C10H15N5O6PbS2 (P-1) by r2SCAN+rVV10 → distance between the nearest carbon and sulfur atoms 1.72 Å, distance between the nearest lead and nitrogen atoms 2.43 Å